compound, space group, method, electronic DOS at the Fermi energy [per eV per atom]
Au2SnTe3, P-3m1, r2SCAN+rVV10, 0.39
AuNb7, P4/mmm, r2SCAN, 0.84
ScTa2O6, P321, r2SCAN, 0.33
InGd2, P63/mmc, r2SCAN, 0.85
GaRu2Y6, Immm, r2SCAN, 0.87
Ag8Au2Zn3, P-1, r2SCAN, 0.28
GaInZn2, Cmcm, r2SCAN, 0.32
CuBrCl3, P-1, r2SCAN+rVV10, 0.092